First-principles data

When Cs₂GeCl₆ (Fm3̄m) is calculated with r2SCAN+rVV10, the bulk modulus K is 16 GPa.

When NbVP₂ (P3̄m1) is calculated with PBEsol, the bulk modulus K is 191 GPa.